formula & symmetry & system & functional & remark & theoretical energy band gap [eV] & expt. \\
\hline
hcp Sn & - & - & r2SCAN & - & 0.00 & Sn (α): band gap 0.0 eV (0 K, direct) \\
Au1 Cs1 Pt2 Se4 & Cmmm, No. 65 & - & HSE06 & - & 0.84 & - \\
Rb1 Sb1 Sr1 & P4/nmm, No. 129 & - & DD-RSH-CAM with spin-orbit coupling & - & 2.29 & - \\
Co16 Fe6 Y7 & Fm-3m, No. 225 & - & r2SCAN & - & 0.00 & - \\
beta-LiGaO2 & - & - & evGW0 & - & 6.54 & band gap 5.6 eV (orthorhombic) \\
HoPt2Ge & P63/mmc & - & PBE & 4f levels left out & 0.00 & - \\
K2 S3 Ti1 & Cmcm, No. 63 & - & HSE06 & - & 2.16 & - \\
O1 Pb4 Se3 & P21/m, No. 11 & - & HSE06 & - & 0.99 & - \\
Pt1 Zn1 & P4/mmm, No. 123 & on the lattice of NiZn & PBEsol & - & 0.00 & - \\
alpha-LiAlH4 & P21/c & - & evGW0 & - & 7.94 & - \\
Fe2 Ge1 O4 & Fd-3m, No. 227 & +1.5% biaxial strain in the (111) plane & PBEsol & - & 0.00 & unstrained Fe2 Ge1 O4 (spinel, Fd-3m): optical gap 2.3 eV (single crystal, approximate, optical absorption edge) \\
Ba1 Mg1 O6 Sr1 W1 & F-43m, No. 216 & - & HSE06@PBE & - & 4.62 & - \\
SrTi2GeO6 & P4/mmm & at 2 GPa & HSEsol & - & 3.43 & - \\
molybdenite (MoS2) & P63/mmc, No. 194 & - & HSE06 & - & 1.45 & - \\
K1 O10 Pb2 Ta3 & P4/mmm, No. 123 & - & DD-r2SCANH with spin-orbit coupling & - & 3.89 & - \\
layered perovskite K2ZnF4 & - & - & HSE06 & - & 6.83 & - \\